{"compound": "gadolinium gallium oxide (Gd₄Ga₂O₉)", "space_group": "P2₁/c", "method": "r2SCAN", "κ-weighted median phonon MFP (r2SCAN, BTE, 300 K) [nm]": 54.2, "r2SCAN BTE 4ph share of heat-carrying phonon scattering at T = 300 K [%]": 7.3}
{"compound": "In₄TeSe₂", "space_group": "Pnnm", "method": "r2SCAN+rVV10", "κ-weighted median phonon MFP (r2SCAN, BTE, 300 K) [nm]": 18.3, "r2SCAN BTE 4ph share of heat-carrying phonon scattering at T = 300 K [%]": 14.6}